We ran r²SCAN on NbVMoSi (space group Ama2) and found that its heat of formation is -0.45 eV/atom.
We ran r²SCAN on triclinic Li2ZnBr2I2 (space group P1, #1) and found that its heat of formation is -1.38 eV/atom.
We ran r²SCAN on monoclinic FrAgCu2S2 (space group C2/m, #12) (ordered, space group C2/m, 33% unlike pairs) and found that its heat of formation is -0.58 eV/atom.
We ran rev-vdW-DF2 on orthorhombic C8H6Br2N2 (space group Pca21, #29) (remark: doubtful: it includes the strain energy of another functional's geometry) and found that its heat of formation is -0.05 eV/atom.
When tetragonal EuZn11 (space group I41/amd, #141) is calculated with r²SCAN, the heat of formation is -0.23 eV/atom.
When cubic NiPt2S4 (space group Fd-3m, #227) is calculated with r²SCAN, the heat of formation is -0.45 eV/atom.
When orthorhombic Tb3YN4 (space group Cmmm, #65) is calculated with r²SCAN, the heat of formation is -1.94 eV/atom.
We ran r²SCAN on hexagonal RbVF3 (space group P63/mmc, #194) and found that its heat of formation is -3.02 eV/atom.
When cubic Fe6AlCd (space group Pm-3, #200) ((1,1) superlattice) is calculated with DFT-LDA, the heat of formation is 0.14 eV/atom.
When K2CaHfSe4 (space group P2/m) is calculated with r²SCAN, the heat of formation is -1.75 eV/atom.
We ran r²SCAN on rhombohedral Rh3SbS6 (space group R3, #146) and found that its heat of formation is -0.44 eV/atom.
We ran GGA-PBEsol on TaWSi4 (space group P4/nmm) and found that its heat of formation is -0.48 eV/atom.
We ran r2SCAN+rVV10 on monoclinic Ca2LaYTe4 (space group P2/m, #10) and found that its heat of formation is -1.78 eV/atom.
We ran GGA-PBEsol on orthorhombic Cr3GeB4 (space group Pmmm, #47) and found that its heat of formation is -0.32 eV/atom.
When Nd2PbO (space group P4/nmm) is calculated with HSE, the heat of formation is -1.89 eV/atom.
When orthorhombic ordered La2S0.5Se2.5 (space group Immm, #71) is calculated with AM05 (remark: doubtful: it includes the strain energy of another functional's geometry), the heat of formation is -1.96 eV/atom.
When cubic ordered In0.25Ga0.75 (space group Fm-3m, #225) is calculated with r²SCAN, the heat of formation is 0.17 eV/atom.
When monoclinic Ni2Cl5F3 (space group Cm, #8) is calculated with r²SCAN (remark: not the ground state; doubtful), the heat of formation is -0.89 eV/atom.
We ran r²SCAN on rhombohedral PbPuF6 (space group R-3m, #166) and found that its heat of formation is -3.32 eV/atom.
We ran PET-OMat-S (machine-learned potential) on orthorhombic Pt5Ru (space group Cmmm, #65) and found that its heat of formation is 0.02 eV/atom.
We ran r²SCAN on tetragonal Ce2FeNiN (space group P4/mmm, #123) and found that its heat of formation is -0.46 eV/atom.
When tetragonal Al7AsSb6 (space group I-4m2, #119) is calculated with r2SCAN+SOC (remark: doubtful: it includes the strain energy of another functional's geometry), the heat of formation is -0.30 eV/atom.
We ran r²SCAN on trigonal InGa32Al15O72 (space group P3, #143) and found that its heat of formation is -2.44 eV/atom.
We ran r²SCAN on tetragonal Y2MnRh4Ge3 (space group P-4m2, #115) and found that its heat of formation is -0.88 eV/atom.
When monoclinic Ni40IrTe32 (space group Pm, #6) is calculated with r²SCAN, the heat of formation is -0.16 eV/atom.
When trigonal RbKCsRhH6 (space group P3m1, #156) is calculated with r²SCAN, the heat of formation is -0.37 eV/atom.
We ran MS2 on hexagonal ordered TiSe1.5Te0.5 (space group P-6m2, #187) (remark: doubtful: it includes the strain energy of another functional's geometry) and found that its heat of formation is -0.95 eV/atom.
We ran r²SCAN on cubic SrRh4As12 (space group Im-3, #204) and found that its heat of formation is -0.55 eV/atom.
We ran r²SCAN on Ca2PbN (space group P63/mmc) (no spin) and found that its heat of formation is -0.84 eV/atom.
When rhombohedral Pb3ZnSe4 (space group R-3m, #166) is calculated with optB88-vdW (remark: doubtful: it includes the strain energy of another functional's geometry), the heat of formation is -0.58 eV/atom.
When rhombohedral Sr2Pd6SiP (space group R-3m, #166) is calculated with r²SCAN, the heat of formation is -0.79 eV/atom.
When monoclinic Sr4Te3I2 (space group C2/m, #12) is calculated with r2SCAN+rVV10, the heat of formation is -1.96 eV/atom.